First-principles data

GaAl4As2Sb3 [Cm] was studied in OFR2 (remark: doubtful: it includes the strain energy of another functional's geometry), where its enthalpy of formation equals -0.31 eV per atom.
Within r2SCAN, Na₃KC₄N₄ [Fmm2, No. 42] is found to have an enthalpy of formation of -0.34 eV per atom.
Within r2SCAN+rVV10, NaCl-type CeP is found to have an enthalpy of formation of -1.74 eV per atom.
Within r2SCAN+U, NiCuF₅ [P-1, No. 2] is found to have an enthalpy of formation of -1.81 eV per atom.
PbY₂Si [Amm2, No. 38] was studied in r2SCAN, where its enthalpy of formation equals -0.71 eV per atom.
Within r2SCAN, Ga₂CuRh₄Y [P4/mmm, No. 123] is found to have an enthalpy of formation of -0.64 eV per atom.
Within PBEsol, MoTa₃N₄ [P-6m2, No. 187] is found to have an enthalpy of formation of -1.12 eV per atom.
YSeF [P4/nmm, No. 129] was studied in r2SCAN+D3(BJ), where its enthalpy of formation equals -3.25 eV per atom.
Within r2SCAN, In₅TiZr₄ [P4/mmm, No. 123] is found to have an enthalpy of formation of -0.40 eV per atom.
Within PET-OMat-S (machine-learned potential), IrNi3Ge2 [P3m1] is found to have an enthalpy of formation of -0.20 eV per atom.
Cu₄NbMg [F-43m, No. 216] was studied in PET-MAD-S 1.6 (machine-learned potential), where its enthalpy of formation equals 0.04 eV per atom.
Hf₃Mg₅ [I4/mmm, No. 139] was studied in MACE-MPA-0 (machine-learned potential), where its enthalpy of formation equals 0.17 eV per atom.
Np₃LiK₄O₁₂ [I4/mmm, No. 139] was studied in r2SCAN+U, where its enthalpy of formation equals -2.65 eV per atom.
Within r2SCAN, ZnMg₄La₅ [P4/mmm, No. 123] is found to have an enthalpy of formation of -0.17 eV per atom.
Al₃WTi₂ [Cmmm, No. 65] was studied in LDA, where its enthalpy of formation equals -0.31 eV per atom.
Within r2SCAN, YRhIrIn [F-43m] is found to have an enthalpy of formation of -0.69 eV per atom.
Within r2SCAN+rVV10, C₁₅H₁₂ClNO₅ [P-1, No. 2] is found to have an enthalpy of formation of -0.23 eV per atom.
Within LDA, NiIr [Pm-3m, No. 221] is found to have an enthalpy of formation of 0.15 eV per atom.
Gd5As2O10Cl [C2/m] was studied in r2SCAN, where its enthalpy of formation equals -3.07 eV per atom.
Hg₃Mg₂S₄Se [R3m, No. 160] was studied in PBEsol, where its enthalpy of formation equals -0.66 eV per atom.
Ir₆Hf₃In₂Mg [Immm, No. 71] was studied in PBEsol, where its enthalpy of formation equals -0.68 eV per atom.
SrRbCl₃ [R-3, No. 148] was studied in HSE06, where its enthalpy of formation equals -2.41 eV per atom.
LiAsF6 [R-3] was studied in r2SCAN+rVV10, where its enthalpy of formation equals -2.63 eV per atom.
Within r2SCAN, HfIrSi [Pnma] is found to have an enthalpy of formation of -1.16 eV per atom.